monoclinic ordered Cd0.5Zn0.5Te [Cm, monoclinic], (010) surface, terminated by CdZnTe2 over CdZnTe2, from the bulk band edges by HSE -> surface electron affinity 3.8 eV
monoclinic FeSn(PO4)2 [P21/m, monoclinic], (001) surface, terminated by O over P, from the bulk band edges by HSE -> surface electron affinity 6.5 eV
monoclinic Ca2MoO5 [C2, monoclinic], (100) surface, 8.6 Å film by LDA -> surface electron affinity 2.7 eV
scheelite-type CaMoO4 [I41/a], (101) surface, ending in CaO over O, from the bulk band edges by HSE -> surface electron affinity 2.2 eV
triclinic CdC12N2H10Br2 [P-1, triclinic], (01-1) surface, terminated by H over Br, from the bulk band edges by r²SCAN+rVV10 -> surface electron affinity 3.5 eV
MgMoN2 [P63/mmc], (10-10) surface, ending in Mo (out of MoN2) over 2 N (out of MoN2) and 2 Mg, from the bulk band edges by HSE -> surface electron affinity 1.8 eV
hexagonal Mg3BN3 (magnesium boronitride) [P63/m, hexagonal], (0001) surface, 11.2 Å film by r²SCAN -> surface electron affinity 2.6 eV
monoclinic Ba2ThAg2Se5 [C2/m, monoclinic], (100) surface, 6.3 Å film by r²SCAN -> surface electron affinity 3.0 eV
α-PbO2-type germanium(IV) oxide [Pbcn, orthorhombic], (010) surface, terminated by 2 O over Ge, from the bulk band edges by r²SCAN -> surface electron affinity 5.5 eV
triclinic NdCuW2O8 [P-1, triclinic], (001) surface, terminated by half a plane of Cu over O, from the bulk band edges by r²SCAN (remark: 4f levels left out) -> surface electron affinity 4.8 eV
SrO (strontium monoxide), thin (10-11)-oriented layer, about 15 Å thick, with Se for the outermost O by GGA-PBEsol -> electron affinity 5.4 eV
monoclinic SnSi2O6 [C2/c, monoclinic], (110) surface, terminated by O over SnO, from the bulk band edges by HSE -> surface electron affinity 3.3 eV
rhombohedral ordered Sn0.8Ge0.2Te [R-3m, rhombohedral], (11-20) surface, 8.8 Å film by GGA-PBEsol -> surface electron affinity 4.1 eV
Na6(PO4)2·H2O [C2/c], (101) surface, ending in NaO over Na, from the bulk band edges by HSE -> surface electron affinity 0.2 eV
Ca3MnN3 [Cmcm], (010) surface, ending in Ca over 2 Ca, from the bulk band edges by HSE (remark: The ionisation energy lies outside the usual range, so it may be wrong) -> surface electron affinity 1.0 eV
tetragonal MgZrN2 [I41/amd, tetragonal], (101) surface, terminated by MgN over ZrN, from the bulk band edges by HSE -> surface electron affinity 3.1 eV
Na2Mg2NiH6 [Pnma], (110) surface, ending in NaH over NaMg2H2, from the bulk band edges by HSE -> surface electron affinity 0.9 eV
monoclinic C5H6N3NaO7 [P21/m, monoclinic], (100) surface, terminated by 2 H over H2O4, from the bulk band edges by r²SCAN+rVV10 -> surface electron affinity 3.9 eV
orthorhombic BaAg2Te2 [Pnma, orthorhombic], (100) surface, terminated by Ba over Te, from the bulk band edges by r²SCAN+rVV10 -> surface electron affinity 2.6 eV
orthorhombic AgPdRhO4 [Imma, orthorhombic], (001) surface, terminated by half a plane of Ag over 2 O, from the bulk band edges by HSE -> surface electron affinity 4.4 eV
monoclinic C11H16NO5P [P21, monoclinic], (001) surface, terminated by H over H and 2 C, from the bulk band edges by HSE -> surface electron affinity 1.2 eV
orthorhombic Na2PtSe2 [Cmc21, orthorhombic], (100) surface, 3.7 Å film by r²SCAN-L -> surface electron affinity 3.0 eV
triclinic Sn2H3CPO3Cl2 [P-1, triclinic], (01-1) surface, terminated by SnH over Cl, from the bulk band edges by r²SCAN+rVV10 -> surface electron affinity 2.3 eV